HSE12 run on tetragonal TaNbRh6 [P4/mmm], -4.5% (001) biaxial strain finished: computed band gap Eg = 0.00 eV